DFT results

CuZnO<sub>2</sub> (P3m1) / GGA-PBEsol / cell volume V (Z = 1) 46.11 Å³
TiNbN2 (I41/amd) / PET-OMat-S (machine-learned potential) / cell volume (16 atoms) 165.7 Å³
Ca<sub>8</sub>As<sub>5</sub>At (I-4) / r²SCAN+rVV10 / unit-cell volume (28 atoms) 738.6 Å³
HgBH5 (C2/c) / SevenNet-l3i5 (machine-learned potential) / unit cell volume (28 atoms) 300.8 Å³